r²SCAN shifted to the HSE06 gap predicts that Bi3InTa4O16 [#1] has a refractive index (589 nm, 6° from c) of 2.31, a n(589 nm, E nearly ⊥ ac) of 2.33 and a refractive index (589 nm, nearly ⊥ bc plane) of 2.38. r²SCAN+rVV10 shifted to the HSE06 gap predicts that NpGeI6 [#12] has a real part of the refractive index for E ∥ b at 589 nm of 2.64, a refractive index (589 nm, nearly ⊥ bc plane) of 2.92 and a refractive index (589 nm, 4° from c) of 3.02. r²SCAN shifted to the HSE06 gap gives KNa3(SeO3)2 [#147] an index of refraction at 589 nm for light polarized perpendicular to the c-axis of 1.72 and a refractive index nc at 589 nm of 1.60.